Computed values

Within DFT-HSE06, Bi11CuTa3ReO28 (space group P1) is found to have a unit cell volume of 667.0 Å³ and a number of formula units Z of 1.
Within PET-OMat-S (machine-learned potential), Hf3Sn2Zr (space group P-4m2, no. 115) is found to have a unit cell volume of 136.4 Å³ and a number of formula units Z of 1.
Cu3Ge (space group Fm-3m, no. 225) was studied in DFT-r2SCAN, where its unit cell volume equals 199.2 Å³, its number of formula units Z equals 4 and its volume per atom equals 12.45 Å³.
Al2N8Si3Zn3 (space group Pm, no. 6) was studied in DFT (LDA), where its unit cell volume (Z = 1) equals 161.5 Å³.
S2Se2V5 (space group C2/m, no. 12) was studied in PET-OMat-S (machine-learned potential), where its unit cell volume equals 271.0 Å³ and its number of atoms in the cell equals 18.
In3Sc (space group Fm-3m, no. 225) was studied in DFT-r2SCAN, where its unit cell volume (Z = 4) equals 388.8 Å³.
Within DFT (LDA), Si5Sn (space group P-3m1, no. 164) is found to have a unit cell volume (Z = 2) of 258.1 Å³.
Within vdW-DF, Ir3O8Rh (space group Cmmm, no. 65) is found to have a unit cell volume of 268.8 Å³, a number of formula units Z of 2 and a volume per atom of 11.20 Å³.
Within PET-OMat (a learned potential that was trained on PBE), at its own relaxed structure and not DFT's, NiAs-type PtSn (space group P63/mmc) is found to have a unit cell volume (Z = 2) of 83.20 Å³.
Within DFT-HSE06, Ti2Cr (space group Cmcm) is found to have a unit cell volume (Z = 4) of 180.9 Å³.
F6PdTi (space group R-3, no. 148) was studied in DFT-r2SCAN, where its unit cell volume (hexagonal axes, 24 atoms) equals 324.5 Å³.
Within r2SCAN+rVV10, Cs3F7Si (space group P4/mbm, no. 127) is found to have a unit cell volume (Z = 2) of 406.1 Å³.